SnPd2Mg (No. 225) was studied in r2SCAN, where its wavelength at the reflectance minimum equals 520 nm and its R at the reflectance dip equals 14 %.

Hf2UCa3N6 (No. 12) was studied in r2SCAN, where its μ_0M_s equals 0.076 T and its spin polarization at E_F equals 6 %.